When Cr$_8$MnZn$_3$Se$_{16}$ in R3m, No. 160 is calculated with r2SCAN, the 4p-projected electron count per Se site in the occupied bands is 4.8 and the mean energy of the filled selenium 4p states measured from the valence band edge is -2.99 eV. We ran r2SCAN on IrLa$_2$SrO$_6$ in P2$_1$/c, No. 14 and found that its 5d-projected electron count per La site in the occupied bands is 1.2, its mean energy of the filled lanthanum 5d states measured from the valence band edge is -3.98 eV, its 4f-projected electron count per La site in the occupied bands is 0.2, its mean energy of the filled lanthanum 4f states measured from the valence band edge is -2.96 eV, its 5d-projected electron count per Ir site in the occupied bands is 6.7 and its mean energy of the filled iridium 5d states measured from the valence band edge is -3.36 eV. When HfV5Ga6 in Cmmm is calculated with r2SCAN, the 4p-projected electron count per Ga site in the occupied bands is 2.4 and the barycentre of the filled part of the Ga 4p band referenced to the Fermi energy is -3.83 eV. When Pt$_2$MoHf$_8$ in C2/m, No. 12 is calculated with r2SCAN, the 5d-projected electron count per Hf site in the occupied bands is 3.0, the barycentre of the filled part of the Hf 5d band referenced to the Fermi energy is -1.96 eV, the 4d-projected electron count per Mo site in the occupied bands is 5.6, the barycentre of the filled part of the Mo 4d band referenced to the Fermi energy is -1.63 eV, the 5d-projected electron count per Pt site in the occupied bands is 8.7 and the barycentre of the filled part of the Pt 5d band referenced to the Fermi energy is -4.45 eV. When Ni$_3$Sc$_2$Ge$_4$ in Cmce, No. 64 is calculated with r2SCAN, the 3d-projected electron count per Sc site in the occupied bands is 2.0, the barycentre of the filled part of the Sc 3d band referenced to the Fermi energy is -2.28 eV, the 3d-projected electron count per Ni site in the occupied bands is 8.9, the barycentre of the filled part of the Ni 3d band referenced to the Fermi energy is -2.35 eV, the 4s-projected electron count per Ge site in the occupied bands is 1.4 and the barycentre of the filled part of the Ge 4s band referenced to the Fermi energy is -9.22 eV. When Mn6Ga2N in P4/mmm is calculated with r2SCAN, the 2p-projected electron count per N site in the occupied bands is 4.4 and the barycentre of the filled part of the N 2p band referenced to the Fermi energy is -6.15 eV. We ran r2SCAN on IrRh$_2$Sr$_2$ in Immm, No. 71 and found that its 4d-projected electron count per Rh site in the occupied bands is 8.5, its barycentre of the filled part of the Rh 4d band referenced to the Fermi energy is -2.45 eV, its 5d-projected electron count per Ir site in the occupied bands is 8.2 and its barycentre of the filled part of the Ir 5d band referenced to the Fermi energy is -2.38 eV. We ran r²SCAN+rVV10 on C$_2$H$_{24}$Co$_2$N$_{22}$O$_8$ in P$\bar{1}$, No. 2 and found that its 2p-projected electron count per N site in the occupied bands is 3.5, its mean energy of the filled nitrogen 2p states measured from the valence band edge is -5.11 eV, its 1s-projected electron count per H site in the occupied bands is 0.5 and its mean energy of the filled hydrogen 1s states measured from the valence band edge is -6.72 eV. We ran r2SCAN on Bi$_2$Rh$_3$As$_2$ in P2$_1$/c, No. 14 and found that its 4s-projected electron count per As site in the occupied bands is 1.7, its barycentre of the filled part of the As 4s band referenced to the Fermi energy is -11.72 eV, its 4p-projected electron count per As site in the occupied bands is 3.3 and its barycentre of the filled part of the As 4p band referenced to the Fermi energy is -4.08 eV. We ran r2SCAN on PtZnGa in Cm and found that its 5d-projected electron count per Pt site in the occupied bands is 9.1, its barycentre of the filled part of the Pt 5d band referenced to the Fermi energy is -3.72 eV, its 3d-projected electron count per Zn site in the occupied bands is 10, its barycentre of the filled part of the Zn 3d band referenced to the Fermi energy is -7.38 eV, its 4s-projected electron count per Ga site in the occupied bands is 1.4 and its barycentre of the filled part of the Ga 4s band referenced to the Fermi energy is -6.66 eV. We ran r²SCAN+rVV10 on RaH$_4$S$_3$ in Pmc2$_1$, No. 26 and found that its 1s-projected electron count per H site in the occupied bands is 0.6, its mean energy of the filled hydrogen 1s states measured from the valence band edge is -5.27 eV, its 3p-projected electron count per S site in the occupied bands is 4.9 and its mean energy of the filled sulfur 3p states measured from the valence band edge is -1.73 eV. When Mg3IrZn8 in R3m is calculated with r2SCAN, the 5d-projected electron count per Ir site in the occupied bands is 8.6, the barycentre of the filled part of the Ir 5d band referenced to the Fermi energy is -2.37 eV, the 3d-projected electron count per Zn site in the occupied bands is 10 and the barycentre of the filled part of the Zn 3d band referenced to the Fermi energy is -8.08 eV. When OsRb$_2$Cs$_3$O$_6$ in C2/m, No. 12 is calculated with r2SCAN, the 5p-projected electron count per Cs site in the occupied bands is 5.9, the mean energy of the filled cesium 5p states measured from the valence band edge is -9.68 eV, the 4p-projected electron count per Rb site in the occupied bands is 5.9, the mean energy of the filled rubidium 4p states measured from the valence band edge is -11.60 eV, the 5d-projected electron count per Os site in the occupied bands is 4.9 and the mean energy of the filled osmium 5d states measured from the valence band edge is -6.06 eV. When InZnAu$_2$ in P2$_1$/m, No. 11 is calculated with r2SCAN, the 5d-projected electron count per Au site in the occupied bands is 9.7, the barycentre of the filled part of the Au 5d band referenced to the Fermi energy is -4.94 eV, the 3d-projected electron count per Zn site in the occupied bands is 10, the barycentre of the filled part of the Zn 3d band referenced to the Fermi energy is -7.77 eV, the 5s-projected electron count per In site in the occupied bands is 1.4 and the barycentre of the filled part of the In 5s band referenced to the Fermi energy is -5.29 eV. We ran r2SCAN on Ni$_2$Mg$_3$Y$_4$ in P2/m, No. 10 and found that its 4d-projected electron count per Y site in the occupied bands is 2.4, its barycentre of the filled part of the Y 4d band referenced to the Fermi energy is -1.57 eV, its 3d-projected electron count per Ni site in the occupied bands is 8.9 and its barycentre of the filled part of the Ni 3d band referenced to the Fermi energy is -1.99 eV. We ran r2SCAN on Ga$_3$ZnAu$_4$Ba$_2$ in P$\bar{4}$m2, No. 115 and found that its 5p-projected electron count per Ba site in the occupied bands is 6.0, its barycentre of the filled part of the Ba 5p band referenced to the Fermi energy is -13.62 eV, its 5d-projected electron count per Au site in the occupied bands is 9.7, its barycentre of the filled part of the Au 5d band referenced to the Fermi energy is -4.87 eV, its 3d-projected electron count per Zn site in the occupied bands is 10 and its barycentre of the filled part of the Zn 3d band referenced to the Fermi energy is -7.55 eV.